- SrCu2GeS4 (P3221): self-consistent phonons (a learned potential corrected by r2SCAN, on DFT's structure as the potential relaxed it when warm) dynamical stabilization temperature (SCPH, r2SCAN-corrected potential) 0.0 K, static ω of the softest cell-doubling phonon (T = 300 K, SCPH, r²SCAN-corrected ML potential) 29 cm^-1, static-limit frequency of the softest q = 0 optical phonon at 300 K from SCPH with a machine-learned force field corrected to r²SCAN 47 cm^-1, lowest static phonon frequency in the supercell at 300 K (SCPH, r2SCAN-corrected potential) 29 cm^-1, vibrational entropy at 300 K from SCPH with an r2SCAN-corrected machine-learning potential 256.8 J/(mol K), F_vib(300 K, SCPH, r2SCAN-corrected MLIP) -15.6 meV/atom
- SrZnSbF (P4/nmm): self-consistent phonons (a learned potential corrected by r2SCAN, on DFT's structure as the potential relaxed it when warm) dynamical stabilization temperature (SCPH, r2SCAN-corrected potential) 0.0 K, static ω of the softest cell-doubling phonon (T = 300 K, SCPH, r²SCAN-corrected ML potential) 29 cm^-1, static-limit frequency of the softest q = 0 optical phonon at 300 K from SCPH with a machine-learned force field corrected to r²SCAN 51 cm^-1, lowest static phonon frequency in the supercell at 300 K (SCPH, r2SCAN-corrected potential) 29 cm^-1, vibrational entropy at 300 K from SCPH with an r2SCAN-corrected machine-learning potential 151.2 J/(mol K), F_vib(300 K, SCPH, r2SCAN-corrected MLIP) -36.9 meV/atom
- orthorhombic antiperovskite Ca3GeO (Pnma, No. 62): self-consistent phonons (a learned potential corrected by r2SCAN, on DFT's structure as the potential relaxed it when warm) dynamical stabilization temperature (SCPH, r2SCAN-corrected potential) 0.0 K, static ω of the softest cell-doubling phonon (T = 300 K, SCPH, r²SCAN-corrected ML potential) 21 cm^-1, static-limit frequency of the softest q = 0 optical phonon at 300 K from SCPH with a machine-learned force field corrected to r²SCAN 13 cm^-1, lowest static phonon frequency in the supercell at 300 K (SCPH, r2SCAN-corrected potential) 13 cm^-1, vibrational entropy at 300 K from SCPH with an r2SCAN-corrected machine-learning potential 150.0 J/(mol K), F_vib(300 K, SCPH, r2SCAN-corrected MLIP) -8.6 meV/atom
- half-Heusler ErAuSn: self-consistent phonons (a learned potential corrected by r2SCAN, on DFT's structure as the potential relaxed it when warm) dynamical stabilization temperature (SCPH, r2SCAN-corrected potential) 0.0 K, static ω of the softest cell-doubling phonon (T = 600 K, SCPH, r²SCAN-corrected ML potential) 56 cm^-1, static-limit frequency of the softest q = 0 optical phonon at 600 K from SCPH with a machine-learned force field corrected to r²SCAN 125 cm^-1, SCPH static frequency of the lowest Γ-point optical mode (if polar) at 600 K with an r2SCAN-corrected MLIP 125 cm^-1, lowest static phonon frequency in the supercell at 600 K (SCPH, r2SCAN-corrected potential) 38 cm^-1, vibrational entropy at 600 K from SCPH with an r2SCAN-corrected machine-learning potential 179.1 J/(mol K)